DFT results

At the DFT (r2SCAN) level, VBaO3 (space group P-3m1, No. 164) shows a magnetic moment of 0.00 μB/formula unit.

At the r2SCAN+D4 level, MoO3 (space group C2221) shows a magnetic moment of 0.00 μB/formula unit.

According to r2SCAN+U+rVV10, CaMo2O4 (space group Fd-3m) has a magnetic moment of 0.00 μB/formula unit.

According to DFT (r2SCAN), MnTi2B2 (space group Immm, No. 71) has a magnetic moment of 0.00 μB/formula unit.

At the DFT (r2SCAN) level, SnGa2BeAs4 (space group I-42m, No. 121) shows a magnetic moment of 0.00 μB/formula unit.

At the r2SCAN+U level, Cu2OF2 (space group Fddd) shows a magnetic moment of 0.00 μB/formula unit.

At the r2SCAN+rVV10 level, yttrium oxyselenide (space group P-3m1, No. 164) shows a magnetic moment of 0.00 μB/formula unit.

At the DFT-PBE level, PdYbAs (space group P63/mmc, No. 194) shows a magnetic moment of 0.28 μB/formula unit.

According to revPBE, InNiAuMn (space group F-43m, No. 216) (remark: another spin order may be lower) has a magnetic moment of 4.05 μB/formula unit.

According to DFT (r2SCAN), HfGeS (space group P4/nmm) has a magnetic moment of 0.00 μB/formula unit.

At the PBE+U level, MnLiF3 (space group P6322, No. 182) (remark: not the ground state) shows a magnetic moment of 5.0 μB/formula unit.

According to DFT (r2SCAN), Ni2BaP4 (space group I4/mmm, No. 139) has a magnetic moment of 0.00 μB/formula unit.

According to TASK, Pb3HfMn2O9 (space group P-3m1) has a magnetic moment of 0.00 μB/formula unit.

At the r2SCAN+rVV10 level, Ba3AsO (space group Cmcm, No. 63) shows a magnetic moment of 0.91 μB/formula unit.

At the DFT (r2SCAN) level, Ru2LaGeAs (space group I4mm, No. 107) shows a magnetic moment of 0.00 μB/formula unit.

At the r2SCAN+U+rVV10 level, vanadium oxydibromide (space group Imm2, No. 44) (remark: the magnetic order is undecided) shows a magnetic moment of 1.0 μB/formula unit.